Computed values

r²SCAN+rVV10 gives the W(110)/monolayer SnS junction (remark: the sheet didn't stay whole) a unrelaxed work of separation of 3.88 J/m², a work function of the contact of 5.09 eV and a change of vacuum level on adding the sheet of -0.693 eV.
r²SCAN+rVV10 gives the HfTe2/monolayer WSSe (S side down) junction a unrelaxed work of separation of 0.262 J/m², a spacing of 3.516 Å, a work function of the contact of 4.883 eV and a change of vacuum level on adding the sheet of -0.709 eV.